DFT results

1. Sc2GeTe (11-20) surface [R3m, no. 160], 9.9-Å-thick slab: GGA-PBEsol DOS near EF (about ±0.2 eV) 0.516 states/eV per atom
2. RuIrO4 [Cmmm]: PBEsol+DMFT maximum long-time d-shell magnetic moment in the paramagnetic phase 0.363 μ_B, max. instantaneous d moment 1.508 μ_B, quasiparticle mass enhancement 1.248
3. CaHfSiO5 [C2/c], holes: HSE06 + spin-orbit coupling highest power factor normalised by the relaxation time at 300 K 29 ×10¹⁰ W/(m K² s), highest power factor normalised by the relaxation time at 600 K 35 ×10¹⁰ W/(m K² s), highest power factor normalised by the relaxation time at 900 K 38 ×10¹⁰ W/(m K² s)
4. TaBiCa2O6 [R-3, no. 148]: GGA-PBEsol softest optical mode frequency at q = 0 (negative if unstable) 95.26 cm^-1, orientationally averaged electronic relative permittivity εr,∞ 5.488, isotropically averaged refractive index n(λ → ∞) 2.343, birefringence (ne − no) -0.037
5. PuPa2Rb3O9 [P-3m1, no. 164]: r²SCAN magnetic moment per atom 0.20 μ_B/atom
6. Cu6Au5Zn [Immm]: r²SCAN N_3d(EF) of Cu in states/(eV·Cu atom) 0.093, N_5d(EF) of Au in states/(eV·Au atom) 0.082, N_3d(EF) of Zn in states/(eV·Zn atom) 0.007
7. FeCu2SbO6 [Ibca, no. 73]: r2SCAN+U NN Cu–O separation 1.91 Å, NN Sb–O separation 1.96 Å, NN Fe–O separation 1.97 Å
8. C8H7KO2S [P21/c, no. 14], H-site vacancy (V_H), 4e (0.34, 0.21, 0.29): r2SCAN+rVV10 with HSE06 band edges (+/0) charge transition level above the VBM 1.91 eV, (+/0) charge transition level below the CBM 2.40 eV, (0/−) charge transition level above the VBM 3.76 eV, (0/−) charge transition level below the CBM 0.55 eV
9. FeCu2Br4 [I-42m, no. 121]: r2SCAN+U+rVV10 shifted to the HSE06 gap static index of refraction (electronic only) 2.02, high-frequency dielectric constant 4.07, real part of the complex refractive index at 589 nm 2.10, double refraction at long wavelengths 0.094, birefringence at a wavelength of 589 nm 0.128, optical absorption edge at 1 μm⁻¹ (direct transitions only) 3.09 eV
10. InTeI [P21/c]: r2SCAN shifted to the HSE06 gap + spin-orbit coupling static index of refraction (electronic only) 2.53, high-frequency dielectric constant 6.40, real part of the complex refractive index at 589 nm 2.90, double refraction at long wavelengths 0.183, birefringence at a wavelength of 589 nm 0.310, optical absorption edge at 1 μm⁻¹ (direct transitions only) 2.27 eV
11. Zn6Ru [Fm-3m, no. 225]: r²SCAN calculated band gap Eg 0.00 eV
12. TiW3B4 [Pmm2]: HSE calculated band gap Eg 0.00 eV
13. SnRhCuSe4 [Imma, no. 74]: r²SCAN NN Cu–Se separation 2.42 Å, NN Rh–Se separation 2.51 Å, NN Sn–Se separation 2.67 Å
14. MgPt2La2 [Immm, no. 71]: r²SCAN DOS near EF (about ±0.2 eV) 0.684 states/eV per atom, Hill shear modulus 25.36 GPa, Hill-averaged Young's modulus 69.06 GPa, polycrystalline Poisson's ratio ν (Hill average) 0.361, longitudinal wave speed cL in a polycrystal 3.488 km s⁻¹, polycrystalline shear wave velocity 1.625 km s⁻¹
15. ZnHfBaAs3 [P21/m, no. 11]: r2SCAN+rVV10 optical dielectric constant (real part, 633 nm) 5.3, imaginary part of the dielectric function at 633 nm 9.5
16. NbSc2B6 [P6/mmm, no. 191]: r²SCAN enthalpy of formation -0.96 eV/atom
17. HfGd2O5 [Pnma, no. 62]: r²SCAN mh* along a 6.2 m0, hole effective mass along the c axis 7.1 m0, hole effective mass along b 15 m0
18. V3Mg4NaO12 [I-42d, no. 122]: HSE calculated Eg (direct) 5.04 eV, calculated Eg^SOC 4.95 eV
19. alpha-MoFeO4, Al-on-Fe substitution (Al_Fe) (site 1 of 2), substitution level 1/4: DFT-LDA (remark: doubtful: it includes the strain energy of another functional's geometry) ΔE_sub -4.46 eV
20. Bi4SnCa2 [I4/mmm, no. 139]: r2SCAN+rVV10 interband ε2 at 3 eV 4.8, interband ε2 at 5 eV 5.9
21. InKSe [Cmcm, no. 63]: PET-OMat-S (machine-learned potential) Hill shear modulus 5.99 GPa, Hill-averaged Young's modulus 16.56 GPa, polycrystalline Poisson's ratio ν (Hill average) 0.383
22. Ge2SiAs3 [C2/m, no. 12]: r2SCAN+rVV10 shifted to the HSE06 gap principal refractive index at 589 nm (16° from a) 3.97, index of refraction along b at a wavelength of 589 nm 4.08, principal refractive index at 589 nm (axis inclined 30° to c) 4.10
23. V [Fddd, no. 70]: r²SCAN interband ε2 at 3 eV 23, interband ε2 at 5 eV 9.0
24. PuCs5O6 [C2/m, no. 12]: r²SCAN elastic constant C11 63.7 GPa, elastic constant C12 28.4 GPa, elastic constant C13 20.1 GPa, elastic constant C22 54.8 GPa, elastic constant C23 9.7 GPa, elastic constant C33 71.1 GPa